Compound, Symmetry, Theory, Result
Nb-Cu-Al compound Nb₁₂CuAl₃, Pmmm, r2SCAN, unscreened free-carrier plasma energy ħω_p 3.12 eV; minimum unscreened ħω_p over polarizations 2.97 eV; energy of the lowest plasmon mode 19.11 eV; plasmonic figure of merit −ε′/ε″ at 633 nm 0.22; solar-weighted absorptance of an optically thick sample 35 %; luminous transmittance T_lum for a 10 nm thin film 18 %
Ca-La-Pt compound CaLaPt₁₀, Pmmm, r2SCAN, unscreened free-carrier plasma energy ħω_p 4.98 eV; minimum unscreened ħω_p over polarizations 4.37 eV; plasmonic figure of merit −ε′/ε″ at 633 nm 0.41; solar-weighted absorptance of an optically thick sample 33 %; luminous transmittance T_lum for a 10 nm thin film 21 %; hyperbolic bandwidth 0.00 eV
Pd-Pt-Cu compound Pd₃PtCu₂, Cmmm, r2SCAN, unscreened free-carrier plasma energy ħω_p 5.37 eV; minimum unscreened ħω_p over polarizations 4.84 eV; plasmonic figure of merit −ε′/ε″ at 633 nm 0.83; solar-weighted absorptance of an optically thick sample 27 %; luminous transmittance T_lum for a 10 nm thin film 24 %; hyperbolic bandwidth 0.00 eV
BaIrIn6, P4/mmm, r2SCAN, unscreened free-carrier plasma energy ħω_p 4.66 eV; minimum unscreened ħω_p over polarizations 3.68 eV; energy of the lowest plasmon mode 11.22 eV; plasmonic figure of merit −ε′/ε″ at 633 nm 0.03; solar-weighted absorptance of an optically thick sample 39 %; luminous transmittance T_lum for a 10 nm thin film 23 %
AcPtH2, R-3m, r2SCAN, unscreened free-carrier plasma energy ħω_p 4.35 eV; minimum unscreened ħω_p over polarizations 4.26 eV; energy of the lowest plasmon mode 2.26 eV; photon-energy span of the clear window above the plasmon 0.00 eV; plasmonic figure of merit −ε′/ε″ at 633 nm 0.73; solar-weighted absorptance of an optically thick sample 53 %
Y-Zn-In compound YZnIn₆, P4/mmm, r2SCAN, unscreened free-carrier plasma energy ħω_p 6.07 eV; minimum unscreened ħω_p over polarizations 5.86 eV; energy of the lowest plasmon mode 11.69 eV; plasmonic figure of merit −ε′/ε″ at 633 nm 1.1; solar-weighted absorptance of an optically thick sample 20 %; luminous transmittance T_lum for a 10 nm thin film 14 %
In-Ga-Sn compound In₂GaSn₃, C2/m, r2SCAN, unscreened free-carrier plasma energy ħω_p 7.18 eV; minimum unscreened ħω_p over polarizations 7.06 eV; energy of the lowest plasmon mode 12.72 eV; plasmonic figure of merit −ε′/ε″ at 633 nm 2.6; solar-weighted absorptance of an optically thick sample 11 %; luminous transmittance T_lum for a 10 nm thin film 16 %
Ca-Au-Ga compound CaAu₃Ga₂, P6₃/mmc, r2SCAN, unscreened free-carrier plasma energy ħω_p 6.27 eV; minimum unscreened ħω_p over polarizations 5.25 eV; energy of the lowest plasmon mode 11.70 eV; plasmonic figure of merit −ε′/ε″ at 633 nm 0.52; solar-weighted absorptance of an optically thick sample 29 %; luminous transmittance T_lum for a 10 nm thin film 22 %
Sr-Ca-Cu compound SrCaCu₄, Immm, r2SCAN, unscreened free-carrier plasma energy ħω_p 5.32 eV; minimum unscreened ħω_p over polarizations 4.38 eV; energy of the lowest plasmon mode 7.29 eV; plasmonic figure of merit −ε′/ε″ at 633 nm 0.59; solar-weighted absorptance of an optically thick sample 36 %; luminous transmittance T_lum for a 10 nm thin film 38 %
lanthanum rhodium palladium germanide LaRhPdGe₂, P4/nmm, r2SCAN, unscreened free-carrier plasma energy ħω_p 4.44 eV; minimum unscreened ħω_p over polarizations 2.90 eV; energy of the lowest plasmon mode 12.77 eV; plasmonic figure of merit −ε′/ε″ at 633 nm 0.52; solar-weighted absorptance of an optically thick sample 40 %; luminous transmittance T_lum for a 10 nm thin film 46 %
titanium tantalum telluride Ti₂TaTe₆, C2/m, r2SCAN+rVV10, unscreened free-carrier plasma energy ħω_p 3.06 eV; minimum unscreened ħω_p over polarizations 1.19 eV; energy of the lowest plasmon mode 17.88 eV; solar-weighted absorptance of an optically thick sample 56 %; luminous transmittance T_lum for a 10 nm thin film 50 %; hyperbolic bandwidth 0.00 eV
Ba-Au-Ga compound BaAu₅Ga₂, Immm, r2SCAN, unscreened free-carrier plasma energy ħω_p 4.91 eV; minimum unscreened ħω_p over polarizations 4.07 eV; energy of the lowest plasmon mode 11.13 eV; plasmonic figure of merit −ε′/ε″ at 633 nm 0.50; solar-weighted absorptance of an optically thick sample 33 %; luminous transmittance T_lum for a 10 nm thin film 25 %
W-Al compound W₅Al, Cmmm, r2SCAN, unscreened free-carrier plasma energy ħω_p 4.02 eV; minimum unscreened ħω_p over polarizations 3.23 eV; solar-weighted absorptance of an optically thick sample 41 %; luminous transmittance T_lum for a 10 nm thin film 13 %; hyperbolic bandwidth 0.00 eV; average interband dielectric loss factor ε″ over the 800–2500 nm band 41
Mg3Zn13, Amm2, r2SCAN, unscreened free-carrier plasma energy ħω_p 8.46 eV; energy of the lowest plasmon mode 12.01 eV; plasmonic figure of merit −ε′/ε″ at 633 nm 3.3; solar-weighted absorptance of an optically thick sample 10 %; luminous transmittance T_lum for a 10 nm thin film 20 %; hyperbolic bandwidth 0.00 eV
CrPt6Sn, P4/mmm, r2SCAN, unscreened free-carrier plasma energy ħω_p 4.12 eV; minimum unscreened ħω_p over polarizations 3.99 eV; energy of the lowest plasmon mode 23.71 eV; plasmonic figure of merit −ε′/ε″ at 633 nm 0.07; solar-weighted absorptance of an optically thick sample 38 %; luminous transmittance T_lum for a 10 nm thin film 16 %
Sc3HfZr, C2/m, r2SCAN, unscreened free-carrier plasma energy ħω_p 2.52 eV; minimum unscreened ħω_p over polarizations 2.10 eV; energy of the lowest plasmon mode 14.47 eV; plasmonic figure of merit −ε′/ε″ at 633 nm 0.04; solar-weighted absorptance of an optically thick sample 43 %; luminous transmittance T_lum for a 10 nm thin film 23 %